First-principles data

Au2F8Zn (C2/m, monoclinic) by r2SCAN+rVV10 -> ΔE_hull 19 meV/atom, cohesive energy Ec 3.07 eV per atom, crystal density 6.87 g/cm^3, E_form (SOC) -1.595 eV per atom
CsCuF3 (I4/mcm, tetragonal) by r²SCAN -> ΔE_hull 0.0 meV/atom, cohesive energy Ec 3.80 eV per atom, crystal density 5.15 g/cm^3